DFT results

* strontium fluorochloride (F-43m): DFT (LDA) unit-cell volume (12 atoms) 254.7 Å³, volume per atom 21.22 Å³
* Co3Cu (R-3m): MEAM (force field) conventional cell volume (hexagonal axes) 135.7 Å³, number of formula units Z 3
* Al4Ge4Te3S (Pm): PET-OMat-S+D3(BJ) (machine-learned potential) volume of the conventional unit cell 318.2 Å³, number of formula units Z 1, volume per atom 26.52 Å³
* Ta2VSiC4 (P3m1): DFT-HSE06 cell volume V (Z = 1) 99.34 Å³
* RuTeSe (P2/m): SCAN+rVV10 unit-cell volume 123.0 Å³, number of formula units Z 2
* Ni2Co3Al3 (P4mm): MACE-MPA-0 (machine-learned potential) unit cell volume (8 atoms) 95.62 Å³
* BeSnP2 (P-3m1): r2SCAN+rVV10 volume of the unit cell 164.0 Å³, number of atoms in the cell 8
* SnSe2 (P6222): DFT-PBE volume of the unit cell (Z = 3) 386.9 Å³
* YWF6 (Fm-3m): mBEEF volume of the conventional unit cell (Z = 4) 597.8 Å³, volume per atom 18.68 Å³
* BaCuZn2 (R3m): HISS unit cell volume (hexagonal axes) 293.1 Å³, number of formula units Z 3
* Cs2UAs2O9 (Pmmn): DFT-r2SCAN cell volume V (56 atoms) 1086 Å³, volume per atom 19.39 Å³
* bcc vanadium: EAM (force field) unit cell volume 27.82 Å³, number of atoms in the cell 2, volume per atom 13.91 Å³
* MgPtAs (F-43m): PET-OMat-S (machine-learned potential) unit-cell volume 230.1 Å³, number of atoms in the cell 12
* Sc2TaAsO8 (Cmmm): HISS unit cell volume (24 atoms) 263.8 Å³, volume per atom 10.99 Å³
* LiGeN (Pnma): DFT-HSE06 conventional cell volume 315.9 Å³, number of formula units Z 4
* Tl2Fe(SeO3)2 (C2/m): r2SCAN+U+rVV10 cell volume V 346.1 Å³, number of atoms in the cell 22
* aluminum antimonide (Cm): r2SCAN-L cell volume V 307.3 Å³, number of formula units Z 6
* TaTi2Si3 (P2/m): PET-OMAD-S (machine-learned potential) unit-cell volume (6 atoms) 88.13 Å³
* PtSeS (P2/m): BEEF-vdW (remark: doubtful: it relaxed to a cell whose proportions differ from the given one's by over 8%) unit cell volume 280.5 Å³, number of atoms in the cell 12, volume per atom 23.38 Å³
* TiNi3Si2 (C2/m): DFT-r2SCAN conventional cell volume (36 atoms) 442.8 Å³
* Au2Si3Bi (P1): DFT-r2SCAN unit cell volume (Z = 12) 1599 Å³
* CdHg3MgSe5 (C2221): DFT-PBEsol unit cell volume (40 atoms) 1130 Å³
* CsCl-type CaPd (Pm-3m): DFT-r2SCAN volume of the conventional unit cell (2 atoms) 43.02 Å³
* Sc2NiSi (P21/m): DFT-r2SCAN cell volume (Z = 2) 139.9 Å³, volume per atom 17.49 Å³